Simulation summary

crystal & symmetry & theory & cohesive energy [eV/atom] & density [g/cm³] \\
\hline
La$_{10}$Tc$_{2}$Br$_{15}$ & P$\bar{1}$, #2 & r2SCAN+rVV10 & 4.64 & 4.87 \\